{"formula": "Ba2ZrSnO6", "sg": "Fm-3m", "xc": "DFT (PBE)", "unit cell volume [Å³]": 592.7, "number of formula units Z": 4}